Simulation summary

At the the study of adsorption in HSE06 (starting from r2SCAN's structures) level, the (100) surface of PbUO4 [Pbcm] shows a HSE06 adsorption energy of CO of -0.07 eV.